| compound | symmetry | system | functional | remark | result |
|---|---|---|---|---|---|
| CuBO2 | I-4m2 | temperature: 300, grain: 20 | r2SCAN+U | - | κ_L along c at 300 K (r2SCAN+U, phonon BTE) 53.76 W/(m·K) |
| orthorhombic Ir5Tl | Cmmm, no. 65 | constrained to the Pt5Tl lattice | HSE | without LO-TO splitting | highest-frequency Γ mode without LO–TO splitting 174 cm⁻¹ |
| triclinic Co6OF11 | P1, no. 1 | - | r2SCAN+U | - | energy above the hull (EAH) 24 meV per atom; theoretical density 4.65 g cm⁻³ |
| Lu2Si2O7 | P21/c | holes | r2SCAN + SOC | - | Seebeck coefficient at 600 K and a carrier concentration of 1e+18 cm⁻³ 800 μV K⁻¹; Seebeck coefficient at 600 K and a carrier concentration of 1e+19 cm⁻³ 601 μV K⁻¹; Seebeck coefficient at 600 K and a carrier concentration of 1e+20 cm⁻³ 404 μV K⁻¹; Seebeck coefficient at 600 K and a carrier concentration of 1e+21 cm⁻³ 213 μV K⁻¹ |
| trigonal NiU2O6 | P321, no. 150 | - | r2SCAN+U | - | single-crystal elastic constant C11 206 GPa; single-crystal elastic constant C12 108 GPa; single-crystal elastic constant C13 128 GPa; single-crystal elastic constant C33 220 GPa; single-crystal elastic constant C44 88.0 GPa; single-crystal elastic constant C14 -3.0 GPa |
| tetragonal Ag5In2Sn | I4/mmm, no. 139 | - | PET-OMat-S (machine-learned potential) | - | single-crystal elastic constant C11 52.82 GPa; single-crystal elastic constant C12 62.56 GPa; single-crystal elastic constant C13 53.70 GPa; single-crystal elastic constant C33 92.43 GPa; single-crystal elastic constant C44 21.97 GPa |
| orthorhombic Ca2GaSbN4 | Pmn21, no. 31 | - | a calculation of effective masses (r2SCAN on HSE06's structure, without spin-orbit coupling) | - | electron effective mass for density of states calculations 0.23 mₑ; valence-band DOS effective mass 6.63 mₑ; ⟨m_h*⟩ 2.98 mₑ; minimum energy separation to the next conduction band for states near the CBM 1.89 eV; lightest principal electron mass 0.15 mₑ; maximum directional electron effective mass 0.32 mₑ |
| monoclinic Lu6N3S2O | C2/m, no. 12 | - | DFT-LDA | - | calculated band gap 0.00 eV |